According to r2SCAN, AgCuI2 in P-4m2 has a cell volume (4 atoms) of 124.8 Å³.